- Fm-3m VN(100) on R-3m CdCN2(01-12): r²SCAN+rVV10 (remark: this method failed a lab check: work of separation) work of separation 0.861 J m-2
- CrSeBr in P3m1: r²SCAN+rVV10 Curie point 262 K, mean-field transition temperature T_MF 481 K, paramagnetic Curie temperature θ_p 481 K, bandwidth of the spin-wave dispersion 118 meV, quadratic spin-wave dispersion coefficient 92 meV Å², exchange stiffness coefficient 1.6 pJ/m
- GdAg₂InO₄ in P3̄m1, no. 164: r2SCAN ⟨V_Bader⟩(Ag) 23.1 Å³, ⟨V_Bader⟩(Gd) 14.2 Å³, ⟨V_Bader⟩(In) 12.7 Å³, ⟨V_Bader⟩(O) 13.8 Å³
- Zr3Ta3N in Fd-3m, (100) surface, ending in half a plane of Ta2N2 over 2 Ta: r2SCAN work function Φ 3.48 eV
- SrPd₅In₇ in Imm2, no. 44: r2SCAN width of the hyperbolic region 0.00 eV, average imaginary part of the interband relative permittivity (800–2500 nm) 52
- InGa₄As₂Sb₃ in Cm, no. 8, neutral As-on-Ga antisite defect (next to 1 As and 3 Sb), 30-atom cell: PBEsol average outward breathing displacement of the defect's nearest neighbours 0.117 Å, greatest distance moved by any host atom 0.145 Å
- C3H3Br2Cu2N3 in P63mc: HSE06 computed minimum vertical gap between the valence and conduction bands 2.00 eV, computed band-gap energy (incl. SOC) 1.95 eV
- Ba₂SrO₃ in Cmcm, no. 63, at 4.5 GPa: PBEsol lowest optical-branch frequency at the BZ center (negative for an imaginary mode) 96.45 cm⁻¹, orientationally averaged electronic relative permittivity ε_r,∞ 4.588, static refractive index n(0) averaged over directions 2.142
- hexagonal yttrium indium oxide in P6₃cm, no. 185, In-site Fe, 1 in 6: PBEsol net magnetic moment of the simulation cell (spin only) 5 μ_B, largest local spin magnetic moment μ_spin 3.787 μ_B
- Pd₂CrO₆ in P1̄, no. 2: r²SCAN+rVV10 hole effective mass at 9° from the normal to the bc plane 1.4 m₀, effective hole mass 19° away from the [011] direction 2.9 m₀, effective hole mass 14° away from the [011̄] direction 10 m₀
- CaAuGaAl in Cmc2₁, no. 36: r2SCAN ρλ along the worst axis 23.7 ×10⁻¹⁶ Ω m²
- AgHgF₃ in Pm3̄m, no. 221: PBEsol mean atomic volume 17.7 Å3/atom